Calculated properties

We ran EAM (force field) on body-centered cubic Ta and found that its cell volume is 36.07 Å³ and its number of atoms in the cell is 2.
We ran vdW-DF-cx on chlorargyrite (AgCl) and found that its unit cell volume is 167.5 Å³ and its number of atoms in the cell is 8.
When Ti8AgAuGa6 in I4/mmm is calculated with DFT-PBEsol, the cell volume is 491.5 Å³ and the number of formula units Z is 2.
When RbOs2O6 β-pyrochlore is calculated with r2SCAN+rVV10, the cell volume V is 1025 Å³ and the number of formula units Z is 8.
When MoGeO4 in Cmmm is calculated with SevenNet-0 (machine-learned potential) (remark: not the ground state; doubtful: it relaxed to a cell whose proportions differ from the given one's by over 8%), the volume of the conventional unit cell (Z = 2) is 131.3 Å³.
When Pb4SnSeTe4 in Imm2 is calculated with GFN1-xTB (tight binding), the unit-cell volume (Z = 2) is 564.5 Å³ and the volume per atom is 28.23 Å³.
We ran DFT-r2SCAN on inverse perovskite Ba3PbO and found that its volume of the conventional unit cell (5 atoms) is 165.4 Å³.
We ran DFT-PBEsol on NaAuO in Cmme and found that its unit cell volume is 221.4 Å³ and its number of formula units Z is 4.
We ran DFT-PBE on double perovskite NaLa2IrO6 and found that its conventional cell volume is 274.4 Å³ and its number of formula units Z is 2.
We ran DFT-r2SCAN on LiReO4 in P42/nmc and found that its volume of the conventional unit cell is 708.5 Å³, its number of atoms in the cell is 48 and its volume per atom is 14.76 Å³.
We ran DFT-r2SCAN on Y2Pd12BiSb in I4/mmm and found that its unit cell volume is 543.1 Å³ and its number of formula units Z is 2.
We ran rVV10 on SnPtTe4 in P-3m1 and found that its volume of the unit cell (Z = 1) is 176.6 Å³ and its volume per atom is 29.43 Å³.
When CaThRh4 in F-43m is calculated with DFT-r2SCAN, the unit-cell volume is 431.8 Å³ and the number of formula units Z is 4.
We ran DFT-r2SCAN on Fe7Ir in Im-3m and found that its unit cell volume is 195.7 Å³, its number of formula units Z is 2 and its volume per atom is 12.23 Å³.
When Mg2In3GaO8 in R-3m is calculated with PET-OMAD-S (machine-learned potential), the volume of the unit cell (hexagonal axes) is 514.3 Å³, the number of formula units Z is 3 and the volume per atom is 12.25 Å³.
When Cs2W2O7 in R-3m is calculated with r2SCAN+rVV10, the volume of the unit cell (hexagonal axes) is 909.8 Å³ and the number of formula units Z is 3.
When Pb2O(TeO3) in C2/m is calculated with DFT-PBE, the cell volume V is 581.6 Å³ and the number of atoms in the cell is 28.
When NbCu2 in Immm is calculated with WC, the cell volume V (6 atoms) is 81.11 Å³ and the volume per atom is 13.52 Å³.
We ran r2SCAN+SOC on CaNiSn3 in I4mm and found that its volume of the unit cell is 237.1 Å³ and its number of atoms in the cell is 10.
When Cu2Ti2O5 in C2/m is calculated with DFT-r2SCAN, the volume of the conventional unit cell (18 atoms) is 211.5 Å³.
When WMo2N3 in P-6m2 is calculated with DFT-PBE, the conventional cell volume is 122.1 Å³, the number of atoms in the cell is 12 and the volume per atom is 10.18 Å³.
We ran MACE-MPA-0 (machine-learned potential) on Pt2NCl in P-4m2 and found that its unit cell volume is 63.92 Å³, its number of atoms in the cell is 4 and its volume per atom is 15.98 Å³.
When CaMg2PAs in P3m1 is calculated with PET-OMAD-S (machine-learned potential), the volume of the unit cell (5 atoms) is 109.9 Å³.
We ran DFT-r2SCAN on CsMo3Se3 in P63/m and found that its unit-cell volume is 369.3 Å³ and its number of atoms in the cell is 14.